r²SCAN with spin–orbit coupling gives the rubidium vanadium oxide Rb2VO3 in Cmcm, #63 a spin magnetisation of 0.11 T.